Simulation summary

With r²SCAN+rVV10, we obtain for monoclinic Al2Cu2Te3S [#5] a cell volume (16 atoms) of 392.6 Å³.
With MACE-MPA-0 (machine-learned potential), we obtain for monoclinic RhMn4Li7O12 [#5] a volume of the unit cell of 442.5 Å³ and a number of formula units Z of 2.
With r²SCAN, we obtain for tetragonal Nb3Si a cell volume V (Z = 8) of 544.5 Å³.
With EAM (force field), we obtain for orthorhombic Al8Co2Fe [#71] (remark: not the ground state; doubtful: it relaxed to a cell whose proportions differ from the given one's by over 8%) a unit-cell volume (Z = 2) of 346.4 Å³.
Calculations on tetragonal CuRu2Sc3 [#123] with PET-OMat-S (machine-learned potential) yield a unit cell volume of 101.1 Å³ and a number of atoms in the cell of 6.
Calculations on MgZn2Si3N6 [Cm] with PET-OMAD-S+D3(BJ) (machine-learned potential) yield a volume of the unit cell of 248.7 Å³, a number of formula units Z of 2 and a volume per atom of 10.36 Å³.
Calculations on tetragonal Ga5In2P7 [#119] with PBEsol yield a unit cell volume of 603.0 Å³ and a number of formula units Z of 2.
Calculations on cubic NiTiSi [#216] with PBE yield a volume of the unit cell of 173.5 Å³ and a number of formula units Z of 4.
With PBEsol, we obtain for tetragonal Nb3GaLi2O10 [#119] a unit cell volume (32 atoms) of 392.6 Å³ and a volume per atom of 12.27 Å³.
With Stillinger-Weber (force field), we obtain for tetragonal Cd2SSe [#115] a unit cell volume of 104.9 Å³, a number of atoms in the cell of 4 and a volume per atom of 26.23 Å³.
With PW91, we obtain for orthorhombic CuPt3 [#47] a volume of the conventional unit cell of 59.33 Å³, a number of atoms in the cell of 4 and a volume per atom of 14.83 Å³.
With r²SCAN, we obtain for monoclinic CdLiKO2 [#12] a cell volume of 305.0 Å³ and a number of atoms in the cell of 20.
Calculations on orthorhombic BiLi5S4 [#71] with r²SCAN yield a volume of the unit cell (20 atoms) of 382.2 Å³ and a volume per atom of 19.11 Å³.
Calculations on rhombohedral V3Nb3As2 [#155] with LDA yield a unit cell volume (hexagonal axes, Z = 3) of 344.5 Å³ and a volume per atom of 14.35 Å³.
With r²SCAN+U, we obtain for triclinic Np2La2O9 [#2] a unit cell volume (Z = 2) of 382.7 Å³.
With SevenNet-0 (machine-learned potential), we obtain for LaYIr4 [F-43m] a unit cell volume of 452.8 Å³ and a number of atoms in the cell of 24.
With r²SCAN, we obtain for Bi2O2(NO2)Cl [Cmm2] a unit cell volume (16 atoms) of 255.7 Å³.
With r²SCAN, we obtain for tetragonal SnOs2Zr3LaBaS [#129] a volume of the unit cell of 453.1 Å³ and a number of formula units Z of 2.
With HSE06, we obtain for orthorhombic Al2Tc3MoB4 [#38] a unit cell volume of 209.4 Å³, a number of formula units Z of 2 and a volume per atom of 10.47 Å³.
With rev-vdW-DF2, we obtain for VPt2Se3Te3 [P31m] a unit-cell volume (9 atoms) of 208.1 Å³.
Calculations on orthorhombic AuCo3Zr6Hf2 [#21] with r²SCAN yield a conventional cell volume of 457.7 Å³ and a number of formula units Z of 2.
Calculations on monoclinic Sn4Ni4AuAg [#6] with LDA yield a conventional cell volume of 161.4 Å³ and a number of atoms in the cell of 10.
With r²SCAN+rVV10, we obtain for hexagonal NaTe [#194] a volume of the conventional unit cell (4 atoms) of 126.7 Å³.
With AM05, we obtain for orthorhombic MoNbZr2N4 [#25] a cell volume V (8 atoms) of 87.10 Å³.